Computed values

With r²SCAN, we obtain for Mn3HgS3Te in Pmm2 (on the lattice of Mg3HgS3Te) a largest single-site spin moment (m_max) of 4.506 μ_B. Calculations on BaMg6AgAu3 in Amm2 with r²SCAN yield an average volume per atom of 21.8 Å³ per atom.